Formula; Method; Minimum distance across the interface d_min [Å]; Interface dipole Δ [eV]
cubic Ir(100)/tetragonal CaHCl(001) junction, lattice match 2; r²SCAN+rVV10; 2.51; 1.26